Calculations on MgPd4Sn in C2/m, monoclinic with DFT (r2SCAN) yield an unscreened plasma frequency of 6.10 eV, a root mean square (RMS) electron velocity on the Fermi surface of 7.94 ×10⁵ m/s, a ρ0λ product of 10.9 ×10⁻¹⁶ Ω m², a plasma frequency along the direction where it is lowest of 5.26 eV, a largest intraband plasma frequency of 6.64 eV and a product of resistivity and electron mean free path along the most favourable axis of 9.30 ×10⁻¹⁶ Ω m².
Calculations on Ba2Zn3Sb2O2 in I4/mmm with DFT (r2SCAN) yield an unscreened plasma frequency of 0.50 eV, a root mean square (RMS) electron velocity on the Fermi surface of 2.95 ×10⁵ m/s, a ρ0λ product of 650 ×10⁻¹⁶ Ω m², a plasma frequency along the direction where it is lowest of 0.17 eV, a largest intraband plasma frequency of 0.61 eV and a product of resistivity and electron mean free path along the most favourable axis of 463 ×10⁻¹⁶ Ω m².
With DFT (r2SCAN), we obtain for Sc4Co3Ga16 in P4/mmm, tetragonal an unscreened plasma frequency of 2.68 eV, a root mean square (RMS) electron velocity on the Fermi surface of 5.13 ×10⁵ m/s, a ρ0λ product of 37.7 ×10⁻¹⁶ Ω m², a plasma frequency along the direction where it is lowest of 1.51 eV, a largest intraband plasma frequency of 3.11 eV and a product of resistivity and electron mean free path along the most favourable axis of 29.2 ×10⁻¹⁶ Ω m².
Calculations on NiRh4Ir2Pt2 in C2/m, monoclinic with DFT (r2SCAN) yield an unscreened plasma frequency of 3.72 eV, a root mean square (RMS) electron velocity on the Fermi surface of 2.54 ×10⁵ m/s, a ρ0λ product of 10.1 ×10⁻¹⁶ Ω m², a plasma frequency along the direction where it is lowest of 3.18 eV, a largest intraband plasma frequency of 4.11 eV and a product of resistivity and electron mean free path along the most favourable axis of 8.88 ×10⁻¹⁶ Ω m².
With DFT (r2SCAN), we obtain for La3Pd8Au in R3m, rhombohedral an unscreened plasma frequency of 1.97 eV, a root mean square (RMS) electron velocity on the Fermi surface of 2.95 ×10⁵ m/s, a ρ0λ product of 42.0 ×10⁻¹⁶ Ω m², a plasma frequency along the direction where it is lowest of 1.71 eV, a largest intraband plasma frequency of 2.08 eV and a product of resistivity and electron mean free path along the most favourable axis of 37.6 ×10⁻¹⁶ Ω m².
Calculations on YScHf2As4 in P2/m with DFT (r2SCAN) yield an unscreened plasma frequency of 4.83 eV, a root mean square (RMS) electron velocity on the Fermi surface of 6.89 ×10⁵ m/s, a ρ0λ product of 15.4 ×10⁻¹⁶ Ω m², a plasma frequency along the direction where it is lowest of 4.57 eV, a largest intraband plasma frequency of 5.03 eV and a product of resistivity and electron mean free path along the most favourable axis of 14.3 ×10⁻¹⁶ Ω m².
With DFT (r2SCAN), we obtain for osmium digermanide in C2/m, monoclinic an unscreened plasma frequency of 0.77 eV, a root mean square (RMS) electron velocity on the Fermi surface of 2.00 ×10⁵ m/s, a ρ0λ product of 185 ×10⁻¹⁶ Ω m², a plasma frequency along the direction where it is lowest of 0.47 eV, a largest intraband plasma frequency of 1.07 eV and a product of resistivity and electron mean free path along the most favourable axis of 106 ×10⁻¹⁶ Ω m².
With DFT (r2SCAN), we obtain for RhPd2Cu in R3m, rhombohedral an unscreened plasma frequency of 6.16 eV, a root mean square (RMS) electron velocity on the Fermi surface of 4.34 ×10⁵ m/s, a ρ0λ product of 6.94 ×10⁻¹⁶ Ω m², a plasma frequency along the direction where it is lowest of 5.42 eV, a largest intraband plasma frequency of 6.50 eV and a product of resistivity and electron mean free path along the most favourable axis of 6.07 ×10⁻¹⁶ Ω m².